DyOsB2 [Pnma] was studied in r²SCAN (remark: 4f levels left out), where its energy above hull equals 0.0 meV/atom, its states at Fermi level equals 0.37 per eV per atom, its unenhanced Sommerfeld coefficient equals 3.44 mJ/(mol K²), its density equals 12.56 g/cm³ and its formation energy with spin-orbit coupling equals -0.648 eV/atom.
Within r²SCAN+U+rVV10, CsSrMn₂Br₈ [P3̄] is found to have an energy above hull of 125 meV/atom, a states at Fermi level of 0.79 per eV per atom, an unenhanced Sommerfeld coefficient of 22.3 mJ/(mol K²) and a density of 3.89 g/cm³.
Nb₂BSb [P6₃/mmc] was studied in r²SCAN, where its energy above hull equals 75 meV/atom, its cohesive energy equals 5.93 eV/atom, its states at Fermi level equals 0.32 per eV per atom, its unenhanced Sommerfeld coefficient equals 3.00 mJ/(mol K²), its density equals 8.01 g/cm³ and its formation energy with spin-orbit coupling equals -0.529 eV/atom.
MgAu2Zn [P4/mmm] was studied in r²SCAN, where its energy above hull equals 17 meV/atom, its cohesive energy equals 2.92 eV/atom, its states at Fermi level equals 0.25 per eV per atom, its unenhanced Sommerfeld coefficient equals 2.32 mJ/(mol K²), its density equals 12.2 g/cm³ and its formation energy with spin-orbit coupling equals -0.421 eV/atom.
LaMg2Pd4Zn [R-3m] was studied in r²SCAN, where its energy above hull equals 92 meV/atom, its cohesive energy equals 3.81 eV/atom, its states at Fermi level equals 0.53 per eV per atom, its unenhanced Sommerfeld coefficient equals 10.00 mJ/(mol K²) and its density equals 7.68 g/cm³.
Sr2CaSn2 [P4/mbm] was studied in r²SCAN, where its energy above hull equals 84 meV/atom, its cohesive energy equals 3.16 eV/atom, its states at Fermi level equals 0.57 per eV per atom, its unenhanced Sommerfeld coefficient equals 6.75 mJ/(mol K²), its density equals 4.25 g/cm³ and its formation energy with spin-orbit coupling equals -0.722 eV/atom.
Ca3Pt5Ga6 [Pmmn] was studied in r²SCAN, where its energy above hull equals 20 meV/atom, its cohesive energy equals 4.60 eV/atom, its states at Fermi level equals 0.47 per eV per atom, its unenhanced Sommerfeld coefficient equals 15.5 mJ/(mol K²), its density equals 9.89 g/cm³ and its formation energy with spin-orbit coupling equals -0.890 eV/atom.
YFe₈Al₄ [I4/mmm] was studied in r²SCAN, where its energy above hull equals 80 meV/atom, its cohesive energy equals 4.47 eV/atom, its states at Fermi level equals 0.60 per eV per atom, its unenhanced Sommerfeld coefficient equals 18.3 mJ/(mol K²) and its density equals 5.87 g/cm³.
Within r²SCAN, Ti₂Pd₈As [Immm] is found to have an energy above hull of 61 meV/atom, a cohesive energy of 4.62 eV/atom, a states at Fermi level of 0.34 per eV per atom, an unenhanced Sommerfeld coefficient of 8.8 mJ/(mol K²) and a density of 10.02 g/cm³.
Ba2Rh4Sn3Sb [P-4m2] was studied in r²SCAN, where its energy above hull equals 39 meV/atom, its cohesive energy equals 4.49 eV/atom, its states at Fermi level equals 0.62 per eV per atom, its unenhanced Sommerfeld coefficient equals 14.6 mJ/(mol K²), its density equals 8.29 g/cm³ and its formation energy with spin-orbit coupling equals -0.670 eV/atom.
V₂Mn₃Ga [Cmmm] was studied in r²SCAN, where its energy above hull equals 3 meV/atom, its cohesive energy equals 3.93 eV/atom, its states at Fermi level equals 0.40 per eV per atom, its unenhanced Sommerfeld coefficient equals 5.58 mJ/(mol K²) and its density equals 6.80 g/cm³.
Ta₂NbGa [P4/mmm] was studied in r²SCAN, where its energy above hull equals 88 meV/atom, its cohesive energy equals 6.49 eV/atom, its states at Fermi level equals 0.41 per eV per atom, its unenhanced Sommerfeld coefficient equals 3.84 mJ/(mol K²), its density equals 12.74 g/cm³ and its formation energy with spin-orbit coupling equals -0.198 eV/atom.
Within r²SCAN, ZrIr [Pm3̄m] is found to have an energy above hull of 129 meV/atom, a cohesive energy of 7.25 eV/atom, a states at Fermi level of 0.86 per eV per atom, an unenhanced Sommerfeld coefficient of 4.08 mJ/(mol K²), a density of 13.18 g/cm³ and a formation energy with spin-orbit coupling of -0.830 eV/atom.
IrCu₂Zn₈ [Immm] was studied in r²SCAN, where its energy above hull equals 40 meV/atom, its cohesive energy equals 2.57 eV/atom, its states at Fermi level equals 0.25 per eV per atom, its unenhanced Sommerfeld coefficient equals 6.5 mJ/(mol K²), its density equals 9.31 g/cm³ and its formation energy with spin-orbit coupling equals -0.140 eV/atom.
La₂MgNi₄Sb₃ [P4̄m2] was studied in r²SCAN, where its energy above hull equals 45 meV/atom, its cohesive energy equals 4.28 eV/atom, its states at Fermi level equals 0.56 per eV per atom, its unenhanced Sommerfeld coefficient equals 13.2 mJ/(mol K²), its density equals 7.56 g/cm³ and its formation energy with spin-orbit coupling equals -0.699 eV/atom.
Within r²SCAN, Ca₃Cu₂In₄ [C2/m] is found to have an energy above hull of 51 meV/atom, a cohesive energy of 3.04 eV/atom, a states at Fermi level of 0.40 per eV per atom, an unenhanced Sommerfeld coefficient of 8.37 mJ/(mol K²) and a density of 5.40 g/cm³.